DFT results

Ba$_{6}$Os$_{2}$ON$_{6}$ (space group R$\bar{3}$, rhombohedral) was studied in r2SCAN meta-GGA, where its energy above hull (E$_{hull}$) equals 0.0 meV/atom, its E$_{coh}$ equals 4.99 eV/atom, its total density of states (TDOS) at E$_{F}$ equals 0.26 per eV per atom, its bare Sommerfeld coefficient equals 9.2 mJ/(mol K²), its theoretical density equals 6.62 g/cm^3 and its ΔH$_{f}$ (incl. SOC) equals -0.985 eV/atom.
Within r²SCAN+rVV10, Y$_{4}$GaPTe$_{2}$ (space group P2/m, monoclinic) is found to have an energy above hull (E$_{hull}$) of 40 meV/atom, an E$_{coh}$ of 5.10 eV/atom, a total density of states (TDOS) at E$_{F}$ of 0.23 per eV per atom, a bare Sommerfeld coefficient of 4.40 mJ/(mol K²), a theoretical density of 5.55 g/cm^3 and a ΔH$_{f}$ (incl. SOC) of -1.479 eV/atom.
Within r²SCAN+U, ZnCrP$_{2}$O$_{7}$ (space group P$\bar{1}$, triclinic) is found to have a C$_{V}$ at 50 K of 29 J/(mol K), a C$_{V}$ at 100 K of 76 J/(mol K), a C$_{V}$ at 200 K of 142 J/(mol K), a C$_{V}$ at 298 K of 180 J/(mol K), a C$_{V}$ at 600 K of 238 J/(mol K) and a C$_{V}$ at 1000 K of 258 J/(mol K).
CoPt$_{6}$In (space group P4/mmm, tetragonal) was studied in r2SCAN meta-GGA, where its energy above hull (E$_{hull}$) equals 13 meV/atom, its E$_{coh}$ equals 5.42 eV/atom, its total density of states (TDOS) at E$_{F}$ equals 0.77 per eV per atom, its bare Sommerfeld coefficient equals 14.56 mJ/(mol K²), its theoretical density equals 18.17 g/cm^3 and its ΔH$_{f}$ (incl. SOC) equals -0.246 eV/atom.
Within PBEsol+DMFT, Sc2MnAuC (space group P4/mmm) (remark: not the ground state) is found to have a Sommerfeld coefficient of 49.160 mJ/(mol K²).
Ba3Pt4Sn4 (space group I-43m) was studied in r2SCAN meta-GGA, where its energy above hull (E$_{hull}$) equals 98 meV/atom, its E$_{coh}$ equals 4.63 eV/atom, its total density of states (TDOS) at E$_{F}$ equals 0.74 per eV per atom, its bare Sommerfeld coefficient equals 19.1 mJ/(mol K²), its theoretical density equals 9.18 g/cm^3 and its ΔH$_{f}$ (incl. SOC) equals -0.798 eV/atom.
CoIrCuZn (space group F-43m) was studied in PBEsol+DMFT, where its Sommerfeld coefficient equals 104.80 mJ/(mol K²).
Within r2SCAN meta-GGA, LiYCu2P2 (space group P-3m1) is found to have an energy above hull (E$_{hull}$) of 0.0 meV/atom, an E$_{coh}$ of 4.28 eV/atom, a total density of states (TDOS) at E$_{F}$ of 0.05 per eV per atom, a bare Sommerfeld coefficient of 0.72 mJ/(mol K²) and a theoretical density of 5.27 g/cm^3.
Within PBEsol+DMFT, Mn4GeC2As (space group P-6m2) is found to have a Sommerfeld coefficient of 82.88 mJ/(mol K²).
Within r2SCAN meta-GGA, Lu$_{2}$PtPd (space group Fm$\bar{3}$m, cubic) is found to have a lowest q = 0 optical phonon frequency ν$_{opt}$ (minus sign if imaginary) of 71.25 1/cm, a mean linear thermal expansivity at room temperature of 12.06 10⁻⁶/K, an average Grüneisen parameter at room temperature of 2.123, a C$_{p}$ at room temperature of 101.88 J/(mol K) and an absolute entropy at 298.15 K of 192.72 J/(mol K).
Sr$_{3}$WO$_{6}$ (space group P2$_{1}$/c, monoclinic) was studied in r2SCAN meta-GGA, where its phonon entropy S$_{ph}$(50 K) equals 23 J/(mol K), its phonon entropy S$_{ph}$(100 K) equals 75 J/(mol K), its phonon entropy S$_{ph}$(200 K) equals 170 J/(mol K), its phonon entropy S$_{ph}$(298 K) equals 245 J/(mol K), its phonon entropy S$_{ph}$(600 K) equals 400 J/(mol K) and its phonon entropy S$_{ph}$(1000 K) equals 523 J/(mol K).
Within r2SCAN meta-GGA, CaCo$_{4}$B$_{4}$ (space group P4$_{2}$/n, tetragonal) is found to have an energy above hull (E$_{hull}$) of 0.0 meV/atom, an E$_{coh}$ of 5.43 eV/atom, a total density of states (TDOS) at E$_{F}$ of 0.31 per eV per atom, a bare Sommerfeld coefficient of 6.48 mJ/(mol K²) and a theoretical density of 5.88 g/cm^3.
Within r2SCAN meta-GGA, SrFe$_{12}$B$_{6}$ (space group R$\bar{3}$m, rhombohedral) is found to have an energy above hull (E$_{hull}$) of 119 meV/atom, an E$_{coh}$ of 5.11 eV/atom, a total density of states (TDOS) at E$_{F}$ of 0.51 per eV per atom, a bare Sommerfeld coefficient of 22.6 mJ/(mol K²) and a theoretical density of 6.67 g/cm^3.
W$_{3}$Mo$_{3}$Al$_{2}$ (space group R32, rhombohedral) was studied in r2SCAN meta-GGA, where its energy above hull (E$_{hull}$) equals 14 meV/atom, its E$_{coh}$ equals 6.17 eV/atom, its total density of states (TDOS) at E$_{F}$ equals 0.44 per eV per atom, its bare Sommerfeld coefficient equals 8.40 mJ/(mol K²), its theoretical density equals 12.16 g/cm^3 and its ΔH$_{f}$ (incl. SOC) equals -0.157 eV/atom.
Within PET-OMat, harmonic, on a structure that the potential relaxed and DFT didn't, ErH2(BH4) (space group Pban) is found to have an ω$_{upper}$/ω$_{lower}$ of the lowest phonon gap (MLIP, 1 if none) of 1.34, a zero-point vibrational energy (ZPVE) from a machine-learning interatomic potential of 181.5 meV/atom and a vibrational contribution to the entropy at T = 298 K (ML potential) of 88.8 J/(mol K).
MgGa6Al2 (space group C2/c) was studied in r2SCAN meta-GGA, where its energy above hull (E$_{hull}$) equals 90 meV/atom, its E$_{coh}$ equals 2.84 eV/atom, its total density of states (TDOS) at E$_{F}$ equals 0.28 per eV per atom, its bare Sommerfeld coefficient equals 5.94 mJ/(mol K²) and its theoretical density equals 5.03 g/cm^3.
Within PBEsol+DMFT, ZrMoWN3 (space group Imm2) (on the lattice of ZrMoCrN3) is found to have a Sommerfeld coefficient of 7.644 mJ/(mol K²).
Within r2SCAN meta-GGA, TaPd$_{2}$Cu (space group Pmmn, orthorhombic) is found to have an energy above hull (E$_{hull}$) of 22 meV/atom, an E$_{coh}$ of 5.33 eV/atom, a total density of states (TDOS) at E$_{F}$ of 0.48 per eV per atom, a bare Sommerfeld coefficient of 4.52 mJ/(mol K²), a theoretical density of 13.05 g/cm^3 and a ΔH$_{f}$ (incl. SOC) of -0.323 eV/atom.
Co$_{5}$IrNi$_{3}$ (space group P31m, trigonal) was studied in PBEsol+DMFT, where its Sommerfeld coefficient equals 120.24 mJ/(mol K²).
La$_{2}$Pd$_{3}$Zn$_{2}$ (space group Cmcm, orthorhombic) was studied in r2SCAN meta-GGA, where its energy above hull (E$_{hull}$) equals 9 meV/atom, its E$_{coh}$ equals 4.05 eV/atom, its total density of states (TDOS) at E$_{F}$ equals 0.54 per eV per atom, its bare Sommerfeld coefficient equals 8.89 mJ/(mol K²) and its theoretical density equals 8.22 g/cm^3.
Within r2SCAN meta-GGA, Ba$_{2}$Au$_{15}$Sn$_{2}$ (space group R$\bar{3}$m, rhombohedral) is found to have an energy above hull (E$_{hull}$) of 30 meV/atom, an E$_{coh}$ of 3.57 eV/atom, a total density of states (TDOS) at E$_{F}$ of 0.31 per eV per atom, a bare Sommerfeld coefficient of 13.7 mJ/(mol K²), a theoretical density of 14.37 g/cm^3 and a ΔH$_{f}$ (incl. SOC) of -0.304 eV/atom.
Hf$_{2}$NiSi (space group P2$_{1}$/m, monoclinic) was studied in r2SCAN meta-GGA, where its energy above hull (E$_{hull}$) equals 52 meV/atom, its E$_{coh}$ equals 6.22 eV/atom, its total density of states (TDOS) at E$_{F}$ equals 0.62 per eV per atom, its bare Sommerfeld coefficient equals 5.88 mJ/(mol K²), its theoretical density equals 10.95 g/cm^3 and its ΔH$_{f}$ (incl. SOC) equals -0.714 eV/atom.
ScTiGe (space group P-62m) was studied in r2SCAN meta-GGA, where its energy above hull (E$_{hull}$) equals 84 meV/atom, its E$_{coh}$ equals 4.91 eV/atom, its total density of states (TDOS) at E$_{F}$ equals 0.55 per eV per atom, its bare Sommerfeld coefficient equals 3.90 mJ/(mol K²) and its theoretical density equals 4.92 g/cm^3.
CaCuAs (space group P6$_{3}$/mmc, hexagonal) was studied in r2SCAN meta-GGA, where its lowest q = 0 optical phonon frequency ν$_{opt}$ (minus sign if imaginary) equals 86.65 1/cm, its mean linear thermal expansivity at room temperature equals 13.75 10⁻⁶/K, its average Grüneisen parameter at room temperature equals 1.384, its C$_{p}$ at room temperature equals 72.42 J/(mol K) and its absolute entropy at 298.15 K equals 102.96 J/(mol K).